ReB4 (P6_3/mmc, #194); r2SCAN0; unit cell volume (Z = 2): 78.70 Å³
Ca4Zn2As2BiSb (Cm, #8); PBEsol; unit cell volume (Z = 2): 512.7 Å³; volume per atom: 25.63 Å³